Within r2SCAN+U, MgNiCo2O6 [No. 2] is found to have a formation energy of -1.36 eV per atom. The Cl-vacancy pair (ClS–VS) in sphalerite (zinc monosulfide) was studied in r2SCAN meta-GGA, where its metastable transition level above valence band (+3/+2) equals 1.02 eV and its metastable transition level above valence band (+2/+1) equals 0.27 eV. FrRuCl6 [No. 166] was studied in r2SCAN+rVV10, where its hole mass (in the ab plane) equals 2.7 m_e and its hole mass (along c) equals 2.0 m_e. RhPt4Cu3 [No. 139] was studied in r2SCAN meta-GGA (remark: metallic, and in good metals electrons carry most of the heat), where its bulk over shear modulus equals 2.84, its longitudinal sound speed equals 4.57 km/s, its transverse sound speed equals 2.23 km/s, its mean sound speed equals 2.51 km/s, its Debye temperature equals 312 K and its minimum lattice thermal conductivity equals 0.88 W/(m K).